Crystal, Space group, Method, Result
Ti2Mn2RhIrSi2, P-4m2, r²SCAN, shortest Ti–Mn distance 2.53 angstrom; shortest Ti–Rh distance 2.53 angstrom; shortest Ir–Si distance 2.54 angstrom; shortest Mn–Si distance 2.54 angstrom
Hg1 Mg1 Te2, Pmn2_1, r²SCAN, mean atomic volume 34.6 A^3/atom